Q: What does DFT (PBEsol) give for Rb$_{5}$Cs$_{3}$Se$_{4}$ [Pm]?
A: The lowest optical phonon at the zone centre (negative if imaginary) is 21.57 cm⁻¹, the mean electronic relative permittivity is 4.023 and the long-wavelength refractive index (mean over directions) is 2.006.